Calculated properties

monoclinic In2GaAlAs4 (space group Cm); DFT (PBEsol); unit cell volume: 407.0 Å³; number of formula units Z: 2
monoclinic K2TeCl6; HSEsol; unit-cell volume (18 atoms): 535.1 Å³; volume per atom: 29.73 Å³
orthorhombic WO3 (space group Pnma); MACE-MPA-0 (machine-learned potential); cell volume (Z = 4): 228.5 Å³; volume per atom: 14.28 Å³
orthorhombic SrAl2Te2Se2 (space group Pnc2); DFT (PBEsol); volume of the conventional unit cell: 405.7 Å³; number of formula units Z: 2
tetragonal CaSnAs (space group P4/nmm); DFT (PBEsol); unit cell volume: 157.9 Å³; number of formula units Z: 2
orthorhombic Rb2PbO3 (space group Cmc21); r2SCAN+rVV10; volume of the unit cell (24 atoms): 479.3 Å³
AgGaSO (space group I212121); DFT (PBEsol); volume of the conventional unit cell: 267.6 Å³; number of formula units Z: 4
cubic CsOs2O6 (space group Fd-3m); MACE-MPA-0 (machine-learned potential); volume of the unit cell (72 atoms): 1089 Å³; volume per atom: 15.12 Å³
La2CuS4 (space group I4/mmm); DFT (PBEsol); unit-cell volume: 293.5 Å³; number of atoms in the cell: 14
SrMgTi2SnO8 (space group Cm); DFT (r2SCAN); conventional cell volume (26 atoms): 327.9 Å³
MgPb3TeS2Se (space group P1); hybrid DFT (HSE06); unit cell volume: 443.9 Å³; number of atoms in the cell: 16
trigonal KCu3S2 (space group P-3m1); DFT (r2SCAN); unit cell volume: 139.7 Å³; number of formula units Z: 1; volume per atom: 23.29 Å³